Computed values

Formula	Space group	Method	Theoretical width of the forbidden gap in the insulating spin sub-band [eV]
trigonal ZnNa₂Rb₃F₉	P3̄m1	r2SCAN	7.90
rhombohedral Sc₆AuO₁₂	R3̄	r2SCAN	2.57
rhombohedral VAm₆O₁₂	R3̄	r2SCAN	3.70
CsCuMn2I8	P-3	r2SCAN+U+rVV10	3.05
cubic IrIn₈O₈	Fm3̄m	r2SCAN	1.33